* Ag2HgSCl2 (Cmc21): r²SCAN+rVV10 distance to the convex hull 31 meV/atom, energy of cohesion 2.65 eV per atom, crystallographic density D_x 6.14 g/cm^3, formation energy E_f calculated with spin–orbit coupling (SOC) -0.517 eV per atom
* LiBiP2S6 (P-1, No. 2): r²SCAN+rVV10 distance to the convex hull 4 meV/atom, energy of cohesion 3.54 eV per atom, crystallographic density D_x 3.64 g/cm^3, formation energy E_f calculated with spin–orbit coupling (SOC) -0.536 eV per atom
* Cs2Na2NpS4 (C2/m, No. 12): r²SCAN+rVV10 distance to the convex hull 44 meV/atom, energy of cohesion 3.89 eV per atom, crystallographic density D_x 4.40 g/cm^3, formation energy E_f calculated with spin–orbit coupling (SOC) -1.550 eV per atom
* SrBiCoRuO6 (Pc, No. 7): r²SCAN+U distance to the convex hull 10 meV/atom, crystallographic density D_x 7.40 g/cm^3, formation energy E_f calculated with spin–orbit coupling (SOC) -1.700 eV per atom
* NH4K5Zn4Sn5S17 (I-4m2, No. 119): r²SCAN+rVV10 distance to the convex hull 17 meV/atom, energy of cohesion 3.48 eV per atom, crystallographic density D_x 3.01 g/cm^3, formation energy E_f calculated with spin–orbit coupling (SOC) -0.838 eV per atom
* Li2BiNpSe4 (P2/m): r²SCAN distance to the convex hull 12 meV/atom, energy of cohesion 3.77 eV per atom, crystallographic density D_x 6.56 g/cm^3, formation energy E_f calculated with spin–orbit coupling (SOC) -1.212 eV per atom
* K2InAlSe4 (I-4): r²SCAN+rVV10 distance to the convex hull 50 meV/atom, energy of cohesion 3.56 eV per atom, crystallographic density D_x 3.74 g/cm^3
* NaLuPdO3 (C2/m): r²SCAN distance to the convex hull 110 meV/atom, energy of cohesion 5.15 eV per atom, crystallographic density D_x 7.63 g/cm^3
* NaLiCuF4 (Imma, No. 74): r²SCAN distance to the convex hull 50 meV/atom, energy of cohesion 3.95 eV per atom, crystallographic density D_x 3.59 g/cm^3
* C7H12O10SZn (Cc, No. 9): r²SCAN+rVV10 distance to the convex hull 108 meV/atom, energy of cohesion 4.56 eV per atom, crystallographic density D_x 2.02 g/cm^3
* NH4Br phase IV: r²SCAN+rVV10 distance to the convex hull 0.0 meV/atom, energy of cohesion 3.20 eV per atom, crystallographic density D_x 2.57 g/cm^3; vs lab value: NH4Br (α, CsI type, Pm-3m): density = 2.436 g/cm³ (293 K)
* Ba4Ta2O9 (C2/c, No. 15): r²SCAN distance to the convex hull 20 meV/atom, energy of cohesion 6.52 eV per atom, crystallographic density D_x 7.02 g/cm^3, formation energy E_f calculated with spin–orbit coupling (SOC) -3.211 eV per atom